Computed values

When AlCa3N3 (space group P21/c) is calculated with r²SCAN+rVV10, the conventional cell volume is 403.8 Å³ and the number of formula units Z is 4.
When Rb2AgTaS4 (space group Fddd) is calculated with HSE06 hybrid DFT, the conventional cell volume (Z = 8) is 1996 Å³.
We ran MACE-MPA-0 (machine-learned potential) on Au6CrHf (space group P4/mmm) (remark: not the ground state) and found that its volume of the unit cell is 145.9 Å³, its number of atoms in the cell is 8 and its volume per atom is 18.23 Å³.
We ran r2SCAN meta-GGA on CdTe (space group Pnma) and found that its unit cell volume is 281.1 Å³ and its number of formula units Z is 4.
When Sn3Ca2BaO9 (space group P4/mmm) is calculated with DFT (PBEsol), the unit cell volume is 200.3 Å³, the number of formula units Z is 1 and the volume per atom is 13.35 Å³.
We ran r²SCAN+rVV10 on Zn4ThSrGe4 (space group P4/mmm) and found that its conventional cell volume (10 atoms) is 198.4 Å³.
We ran r2SCAN meta-GGA on ordered Cd0.5Hg0.5Te (space group P3m1) and found that its volume of the conventional unit cell (4 atoms) is 141.8 Å³.
We ran rev-vdW-DF2 on GeBi2Sb2Te7 (space group P-3m1) and found that its volume of the unit cell (Z = 1) is 388.9 Å³.